Computed values

Compound  Symmetry  System  Method  Remark  Result
C16H14FeN6S4  P-1, triclinic  (011) face, S termination above C, H, HS, H, N, C, C2H, H, N and C4H, from the bulk band edges  r2SCAN+rVV10  -  surface ionization potential 4.47 eV
Sc6PS5  C2/m, monoclinic  -  r²SCAN  metallic, and in good metals electrons carry most of the heat  Pugh's ratio B/G 1.64; longitudinal speed of sound 7.17 km/s; transverse sound velocity 4.16 km/s; Debye sound velocity vD 4.61 km/s; Debye characteristic temperature 525 K; κ_min 1.3 W/mK
BaSrMg2SiGe  Imm2, orthorhombic  -  HSE  -  computed VBM–CBM gap 0.00 eV
yttrium titanium rhodium silicide Y3Ti3Rh9Si2  P-62m, hexagonal  -  r²SCAN  -  average interband contribution to Im(ε) in the 800–2500 nm range 37